Computed values

At the PBEsol + SOC level, Ca4PtGa3 (Pmm2) shows a ρ (I ∥ a) at 300 K of 36 micro-ohm cm, a b-axis resistivity at 300 K of 38 micro-ohm cm and a ρ_c(300 K) of 120 micro-ohm cm.
At the DFT-r2SCAN level, the 193Ir nuclear gamma resonance (NGR) spectrum of Sc₄Ir₃Pd (P4/mmm) shows an average Mössbauer isomer shift (IS) referenced to iridium metal of 1.30 mm/s.
According to MACE-MPA-0 (machine-learned potential), K₂FeO₂F₄ (C2/m) (remark: doubtful: it relaxed to a cell whose proportions differ from the given one's by over 8%) has a wavenumber of the lowest-lying optical phonon at the Brillouin zone centre (negative if imaginary) of -194.1 cm-1.
According to r2SCAN+rVV10 with HSE06 band edges, Cmcm Sr3Sn2O7(100) on F-43m BeS(110) has a band offset VBM(Sr₃Sn₂O₇) − VBM(BeS) of -0.85 eV and a band offset CBM(Sr₃Sn₂O₇) − CBM(BeS) of -0.80 eV.
According to DFT-r2SCAN, Ti₄Co (I4/m) has a ΔH_f of -0.1 eV/atom.
At the DFT-r2SCAN level, CoNi₄Cu (P4/mmm) shows a g(E_F) of 1.18 per eV per atom.
At the DFT-r2SCAN level, SrLaB12 (Fm-3m) shows a CIELAB lightness L* of 58, a CIE 1976 a* coordinate of -8, a yellowness (b*) of -6 and a C* (CIELAB color) of 10.
According to r2SCAN+rVV10, CTe2 (P-3m1) has a cell volume per atom of 21 Å³ per atom.